DFT results

Na4Cr2O8·3H2O (Fdd2) by r2SCAN meta-GGA → formation energy relative to the convex hull 0.0 meV/atom, cohesive energy 4.13 eV/atom, density ρ 2.49 g/cm^3
tetragonal TaRh2Al (P4/mmm) by HSE06 hybrid DFT → minimum optical phonon frequency ω_min at the Γ point (imaginary modes negative) 130.3 cm^-1
SrF2(110)/SiGe(110) heterojunction, lattice match 2 by r2SCAN+rVV10 with HSE06 band edges → ΔEv (SrF2 relative to SiGe) -3.68 eV, ΔEc (SrF2 relative to SiGe) 4.38 eV
tetragonal NdRu2AsP (I4mm), on the lattice of LaRu2AsP by DFT (PBEsol) → net magnetization 0.71 Bohr magnetons per atom